Computed values

* amorphous Ta₁₈.₆Bi₁₄O₆₇.₄: r2SCAN+rVV10 (remark: a learned potential made the glass; this method failed its lab check; its conductivities tend to be low) kAF (T = 600 K) 0.719 W m⁻¹ K⁻¹
* AgRu₄Nb₃ [I4/mmm]: PET-OMat-S (machine-learned potential) incompressibility 211 GPa
* AlGaNP [Pmc2₁]: DFT-HSE06 E_form -0.64 eV/atom
* Al₅Cu₇Zr [Cm], v_{Cu}⁰ (site 2 of 3), 26-atom simulation cell: DFT-PBEsol density of states within about 0.4 eV of the Fermi energy 0.346 states/eV per atom
* Na2BiSbO6 [Pnn2]: DFT-r2SCAN density ρ 5.98 g/cm3, energy above the lowest-energy combination of other phases 24 meV per atom, cohesion energy 3.91 eV/atom
* GaInO₃ II, Mg_{In}: r2SCAN with HSE06 band edges FWHM at 300 K of the luminescence from electron capture by a centre of charge 0 0.62 eV
* Ni₃MgCa₄Si₈O₂₄ [C2]: r2SCAN+U principal EFG component Vzz at the Mg site 0.34 ×10²¹ V/m², asymmetry parameter of the electric field gradient at Mg 0.90, modulus of the magnesium nuclear quadrupole coupling e²Qq/h 1.63 MHz, highest zero-field quadrupole resonance frequency of the Mg nuclei 0.438 MHz
* Ni₂MgO₃ [Immm], 600 K: r2SCAN+U lattice thermal conductivity 15 W m⁻¹ K⁻¹, isotopically pure κph 15 W m⁻¹ K⁻¹, lattice thermal conductivity at a crystallite size of 100 nm 7.9 W m⁻¹ K⁻¹, phonon thermal diffusivity 3.5 mm²/s, constant-volume heat capacity 4.23 MJ/(m³ K), specific-heat-weighted anharmonic phonon linewidth in percent of frequency 2.9
* Fe₇Ta [Fm3̄m], using the TaPd₇ cell parameters: PBEsol+SOC magnetic moment 2.08 Bohr magnetons per atom
* cinnabar-type mercury telluride: r2SCAN and r2SCAN+rVV10 largest linear electro-optic coefficient 4.11 pm/V, largest EO figure of merit n³r 218 pm/V, highest n³r normalized by the relative permittivity in the field direction 7.69 pm/V
* Pd₁₃MgCa₂Si₂ [R3m]: DFT-r2SCAN incompressibility 130 GPa
* PtCd₂₁Se₂₂ [P1̄], (011)-oriented surface: DFT-r2SCAN (remark: perhaps lowered by a distortion) surface energy σ 0.34 J/m2
* low-temperature tetragonal (LTT) NiNd₂O₄: DFT-r2SCAN average spin moment ms per Ni site including the moments it induces 1.83 Bohr magnetons
* RbLiCu2(SO4)2(OH)·H2O [Cm]: DFT-r2SCAN E_form -1.39 eV/atom
* CaCdGa3 [F222]: rev-vdW-DF2 density of states within about 0.4 eV of the Fermi energy 0.246 states/eV per atom
* RbMnVI6 [C2]: r2SCAN+U+rVV10 shifted to the HSE06 gap refractive index at 589 nm nearly normal to the bc plane 1.99, refractive index at 589 nm at 7° to the c axis 2.12, refractive index along the b axis at 589 nm 2.19
* Ga₄Mo [Im3̄m]: DFT-r2SCAN ε2^inter(0.5 eV) 13, ε2^inter(0.75 eV) 12, ε2^inter(1 eV) 11, ε2^inter(1.25 eV) 11, ε2^inter(1.5 eV) 11, ε2^inter(2 eV) 13
* RbFeS2 [C2/c]: r2SCAN+rVV10 rms atomic displacement of rubidium per Cartesian direction at 0 K 0.055 Å, rms atomic displacement of iron per Cartesian direction at 0 K 0.047 Å, rms atomic displacement of sulfur per Cartesian direction at 0 K 0.059 Å
* Bi(HSeO3)(SeO3) [Cmc21], holes: r2SCAN+SOC S at carrier concentration 1e+18 cm⁻³ and T = 600 K 735 μV/K, S at carrier concentration 1e+19 cm⁻³ and T = 600 K 536 μV/K, S at carrier concentration 1e+20 cm⁻³ and T = 600 K 339 μV/K, S at carrier concentration 1e+21 cm⁻³ and T = 600 K 152 μV/K
* BaCd2Sb2 [P-3m1]: r2SCAN+rVV10 occupation n_5p per Ba atom 6.0, barium 5p band centre (filled states only, valence band top at zero) -13.81 eV, occupation n_4d per Cd atom 10, cadmium 4d band centre (filled states only, valence band top at zero) -9.05 eV, occupation n_5s per Sb atom 1.8, antimony 5s band centre (filled states only, valence band top at zero) -9.18 eV
* GaAuPd₂ [Fmmm]: DFT-r2SCAN ωp 2.96 eV, square root of the mean-square Fermi velocity 6.09 ×10⁵ m/s, interconnect figure of merit ρλ 35.8 ×10⁻¹⁶ Ω m², lowest free-carrier plasma energy 2.46 eV, Drude plasma energy (maximum over directions) 3.19 eV, electrical resistivity times electron mean free path (ρ·λ) for transport along the best axis 30.3 ×10⁻¹⁶ Ω m²
* Sc3IrIn3Si2 [P-62m]: DFT-r2SCAN ωp 2.84 eV, square root of the mean-square Fermi velocity 4.77 ×10⁵ m/s, interconnect figure of merit ρλ 30.0 ×10⁻¹⁶ Ω m², lowest free-carrier plasma energy 2.78 eV, Drude plasma energy (maximum over directions) 2.96 eV, electrical resistivity times electron mean free path (ρ·λ) for transport along the best axis 23.3 ×10⁻¹⁶ Ω m²
* Cd₂Au₄La [I4/mmm]: DFT-r2SCAN La 5d PDOS at EF (states/eV/La atom) 0.96, La 4f PDOS at EF (states/eV/La atom) 0.13, Au 5d PDOS at EF (states/eV/Au atom) 0.055, Cd 4d PDOS at EF (states/eV/Cd atom) 0.006
* CoO₂ (cobalt dioxide) [Pnnm]: DFT-HSE06 max abs(m) in O atomic spheres 0.40 Bohr magnetons, max abs(m) in Co atomic spheres 0.15 Bohr magnetons
* Bi₃YbSr₂Na₃ [Amm2]: r2SCAN+rVV10 mean Bader effective charge QB of Na 0.77 e, mean Bader effective charge QB of Sr 1.36 e, mean Bader effective charge QB of Yb 1.28 e, mean Bader effective charge QB of Bi -2.10 e
* KFeS2 [C2/c]: DFT-r2SCAN electron density-of-states effective mass 5.9 mₑ, effective conduction band density of states (300 K) 3.6e+20 per cm³, energy of the next same-spin conduction band above the lowest conduction band 0.04 eV, mh 1.4 mₑ, DOS effective mass m*_DOS (holes) 2.3 mₑ, NV (300 K) 8.7e+19 per cm³
* Sn₄S₅ [I4/m], (301)-oriented surface: r2SCAN+rVV10 E_vac − EF 4.64 eV
* In₄NiLa [Pmma]: DFT-r2SCAN ωp 3.11 eV, square root of the mean-square Fermi velocity 3.76 ×10⁵ m/s, interconnect figure of merit ρλ 21.1 ×10⁻¹⁶ Ω m², lowest free-carrier plasma energy 2.40 eV, Drude plasma energy (maximum over directions) 3.57 eV, electrical resistivity times electron mean free path (ρ·λ) for transport along the best axis 16.3 ×10⁻¹⁶ Ω m²
* MoMnRb₂N₄ [C2]: DFT-r2SCAN occupation n_4p per Rb atom 6.0, centroid of the occupied Rb 4p PDOS (EF = 0) -12.13 eV, occupation n_3d per Mn atom 5.1, centroid of the occupied Mn 3d PDOS (EF = 0) -3.89 eV, occupation n_4d per Mo atom 4.0, centroid of the occupied Mo 4d PDOS (EF = 0) -4.79 eV
* P₂O₂Se [I4/mmm]: PBEsol+D3(BJ) (remark: doubtful: it includes the strain energy of another functional's geometry) E_form -0.40 eV/atom
* Ca2AsPO7 [Cm]: DFT-HSE06 ε_inf 2.67, optical index n 1.63, birefringence Δn 0.032, reflectance in the transparent region below the gap 0.058, electronic polarizability 12.8 Å³ per formula unit
* Sr₅Sb₃O [I4/mcm]: r2SCAN+rVV10 spacing between the uppermost valence band and the next one of like spin 0.15 eV